Simulation summary

With r²SCAN+rVV10, we obtain for trigonal Si₃N₄(101̄0) on CaF2-type NiSi₂(110), which rearranged (remark: an idealized interface; this method failed its lab check) a clamped-ion interfacial 1/C of 0.0 m²/F and an extra SiO₂-equivalent thickness with electronic screening only of 0.0 angstrom. With r²SCAN+rVV10, we obtain for Pnma LaLuO3(100) on Fm-3m Ag(110) (remark: an idealized interface; this method failed its lab check) a clamped-ion interfacial 1/C of 1.6 m²/F and an extra SiO₂-equivalent thickness with electronic screening only of 0.5 angstrom. With r²SCAN+rVV10, we obtain for cubic C(100) on face-centered cubic Rh(100) (remark: an idealized interface; this method failed its lab check) a clamped-ion interfacial 1/C of -2.9 m²/F and an extra SiO₂-equivalent thickness with electronic screening only of -1.0 angstrom. Calculations on orthorhombic CaZrO₃(100) on body-centered cubic W(110) with r²SCAN+rVV10 (remark: an idealized interface; this method failed its lab check) yield a clamped-ion interfacial 1/C of -2.6 m²/F and an extra SiO₂-equivalent thickness with electronic screening only of -0.9 angstrom.